First-principles data

zinc blende AsIn, Cl in an interstitial position by DD-RSH-CAM -> transition level ε(+/0) measured from the VBM 0.47 eV, transition level ε(+/0) measured down from the CBM 0.00 eV
Ba₂BiInSe₅ (Cmc2₁), H in an interstitial position by r2SCAN+rVV10 with HSE06 band edges -> transition level ε(+/-) measured from the VBM 1.39 eV, transition level ε(+/-) measured down from the CBM 0.39 eV
BaGeO₉Si₃ (P6̄c2), vacancy on the O sublattice, Wyckoff position 6k (0.41, 0.26, 0.25) by HSE06 hybrid DFT (remark: further charges may be stable) -> transition level ε(2+/0) measured from the VBM 2.55 eV, transition level ε(2+/0) measured down from the CBM 3.45 eV
Al₂O₇Si₂ (C2/c), Mg at the Al position by HSE06 hybrid DFT (remark: further charges may be stable) -> transition level ε(0/-) measured from the VBM 1.25 eV, transition level ε(0/-) measured down from the CBM 5.94 eV